{"formula": "Sc4PdCu2Al", "sg": "R-3m, No. 166", "xc": "r²SCAN", "interband part of Im ε(ω) at a photon energy of 3 eV": 9.0, "interband part of Im ε(ω) at a photon energy of 5 eV": 10}
{"formula": "SrPt2Al9", "sg": "I41/amd, No. 141", "xc": "r²SCAN", "interband part of Im ε(ω) at a photon energy of 0.5 eV": 95, "interband part of Im ε(ω) at a photon energy of 0.75 eV": 66, "interband part of Im ε(ω) at a photon energy of 1 eV": 55, "interband part of Im ε(ω) at a photon energy of 1.25 eV": 46, "interband part of Im ε(ω) at a photon energy of 1.5 eV": 36, "interband part of Im ε(ω) at a photon energy of 2 eV": 26}
{"formula": "Sr2Ag4AuZn3", "sg": "P-4m2, No. 115", "xc": "r²SCAN", "interband part of Im ε(ω) at a photon energy of 3 eV": 2.9, "interband part of Im ε(ω) at a photon energy of 5 eV": 3.6}
{"formula": "Sr2CaRh", "sg": "Cmcm, No. 63", "xc": "r²SCAN+rVV10", "interband part of Im ε(ω) at a photon energy of 0.5 eV": 33, "interband part of Im ε(ω) at a photon energy of 0.75 eV": 35, "interband part of Im ε(ω) at a photon energy of 1 eV": 26, "interband part of Im ε(ω) at a photon energy of 1.25 eV": 20, "interband part of Im ε(ω) at a photon energy of 1.5 eV": 14, "interband part of Im ε(ω) at a photon energy of 2 eV": 11}
{"formula": "Sr2In3Al", "sg": "Cm", "xc": "r²SCAN", "interband part of Im ε(ω) at a photon energy of 3 eV": 16, "interband part of Im ε(ω) at a photon energy of 5 eV": 3.5}
{"formula": "La6OsPt2Cl3", "sg": "C2/m, No. 12", "xc": "r²SCAN+rVV10", "interband part of Im ε(ω) at a photon energy of 3 eV": 8.5, "interband part of Im ε(ω) at a photon energy of 5 eV": 7.0}
{"formula": "Sc3Zn2Al", "sg": "P4/mmm", "xc": "r²SCAN", "interband part of Im ε(ω) at a photon energy of 0.5 eV": 13, "interband part of Im ε(ω) at a photon energy of 0.75 eV": 6.4, "interband part of Im ε(ω) at a photon energy of 1 eV": 12, "interband part of Im ε(ω) at a photon energy of 1.25 eV": 22, "interband part of Im ε(ω) at a photon energy of 1.5 eV": 26, "interband part of Im ε(ω) at a photon energy of 2 eV": 22}
{"formula": "In5Ga2Bi5", "sg": "C2/m, No. 12", "xc": "r²SCAN+rVV10", "interband part of Im ε(ω) at a photon energy of 3 eV": 14, "interband part of Im ε(ω) at a photon energy of 5 eV": 3.7}